First-principles data

* monoclinic Ba8Si3GeO16 (space group Pm, monoclinic): DFT (r2SCAN) effective mass of electrons 0.55 m_e
* orthorhombic BaZn2O3 (space group Immm, orthorhombic): TASK effective mass of electrons 0.35 m_e
* monoclinic Sr3Ge2As4 (space group P21/c, monoclinic): HSE06 with spin-orbit coupling where it matters, over all directions effective mass of electrons 0.68 m_e
* chalcopyrite CdSiAs2: DFT (r2SCAN) effective mass of electrons 0.09 m_e
* monoclinic TlScP2Se7 (space group C2, monoclinic): r2SCAN+rVV10 effective mass of electrons 0.54 m_e
* rhombohedral K4Ho3BiTe8 (space group R-3m, rhombohedral): r2SCAN+rVV10 effective mass of electrons 0.65 m_e
* monoclinic Ge2H12B2N2 (space group P21/c, monoclinic), at 4 GPa: rVV10 effective mass of electrons 0.56 m_e
* monoclinic Rb2Pb3Br8 (space group C2/m, monoclinic): r2SCAN+rVV10 effective mass of electrons 0.57 m_e
* triclinic CoCr2Ti3(PO4)6 (space group P1, triclinic): r2SCAN+U effective mass of electrons 27.00 m_e
* monoclinic CaZrTi2O7 (space group C2, monoclinic): SOGGA effective mass of electrons 2.47 m_e
* cubic Ra2InNbO6 (space group Fm-3m, cubic): DFT (r2SCAN) effective mass of electrons 2.40 m_e
* Ca5MgS6 (space group C2/m): DFT (r2SCAN) effective mass of electrons 0.44 m_e
* orthorhombic Li3ClI2 (space group Imm2, orthorhombic): mTASK effective mass of electrons 0.51 m_e
* Sr3CaTe4 (space group Cmmm): r2SCAN+rVV10 effective mass of electrons 0.37 m_e
* orthorhombic SrScAsO (space group Pmc21, orthorhombic): DFT (r2SCAN) effective mass of electrons 1.50 m_e
* cubic K2B6H6 (space group Fm-3m, cubic): DFT (r2SCAN) effective mass of electrons 1.10 m_e
* cubic Li9NTe3 (space group Pm-3m, cubic): HLE16 effective mass of electrons 0.43 m_e
* monoclinic LaCrO4Cl (space group C2/m, monoclinic): DFT (r2SCAN) effective mass of electrons 3.60 m_e
* cubic Cs3BiO3 (space group P213, cubic): r2SCAN+rVV10 effective mass of electrons 1.80 m_e
* MgMn2S4 (space group P2/m): DFT (r2SCAN) effective mass of electrons 2.10 m_e
* ZnCdAl2As2O2 (space group P21): DFT (r2SCAN) effective mass of electrons 0.15 m_e
* tetragonal In2AlGaS4 (space group I-42m, tetragonal): hybrid DFT (HSE06) effective mass of electrons 0.19 m_e
* tetragonal InGaB2N4 (space group I-42m, tetragonal): DFT (r2SCAN) effective mass of electrons 0.28 m_e
* tetragonal HfSnS4 (space group I-4, tetragonal): mBEEF effective mass of electrons 0.64 m_e